[DFT-r2SCAN] 3R-WS2 in R3m: temperature coefficient of the valence band edge at 300 K (fixed lattice) = -0.01 meV/K, shift of the valence band top due to zero-point vibrations in a fixed cell = 0.00 meV, phonon-induced shift of the valence band top at T = 300 K in a fixed cell = -1 meV